Simulation summary

| formula | space group | theory | result |
|---|---|---|---|
| Li2PbSrH6 | P4/mmm | PBE | unit cell volume (10 atoms) 109.9 Å³; volume per atom 10.99 Å³ |
| Ti2AuAl | I4/mmm | MACE-MPA-0 (machine-learned potential) | unit cell volume 130.0 Å³; number of atoms in the cell 8; volume per atom 16.25 Å³ |